Simulation summary

When Gd₃IrTe₂ (space group I4/mmm) is calculated with r2SCAN+rVV10, the volume of the conventional unit cell is 337.1 Å³ and the number of atoms in the cell is 12.

We ran HSE06+D3(BJ) on In₃BN₂Sb₂ (space group Pm) and found that its unit cell volume is 157.0 Å³, its number of atoms in the cell is 8 and its volume per atom is 19.62 Å³.

We ran LDA on CoPtNiAl₃ (space group P4mm) and found that its volume of the conventional unit cell is 72.57 Å³, its number of formula units Z is 1 and its volume per atom is 12.09 Å³.

When BP (space group P6₃/mmc) is calculated with rev-vdW-DF2, the volume of the unit cell (4 atoms) is 63.37 Å³.

We ran PBE+D3(BJ) on TaWS₄ (space group Cm) and found that its volume of the conventional unit cell is 214.8 Å³ and its number of formula units Z is 2.

We ran r2SCAN on HfHg6 (space group P4/mmm) and found that its unit-cell volume (7 atoms) is 160.9 Å³.

We ran r2SCAN on Y₃CuGa₃Ge₂ (space group P6̄2m) and found that its cell volume is 176.3 Å³ and its number of atoms in the cell is 9.

We ran r2SCAN on Hf₇TeO₁₆ (space group P2₁) and found that its cell volume V is 570.7 Å³, its number of formula units Z is 2 and its volume per atom is 11.89 Å³.

We ran PBEsol on SnPAsO₆ (space group P312) and found that its cell volume (9 atoms) is 105.0 Å³.

When Sn₂CGe (space group P3m1) is calculated with PBE, the volume of the conventional unit cell is 90.85 Å³ and the number of atoms in the cell is 4.

We ran r2SCAN+U+rVV10 on MnSnF₄ (space group I4₁md) and found that its cell volume (Z = 4) is 375.4 Å³.

We ran MACE-MPA-0 (machine-learned potential) on Ta₆HfRu (space group Pmmm) and found that its unit cell volume (Z = 1) is 143.4 Å³ and its volume per atom is 17.92 Å³.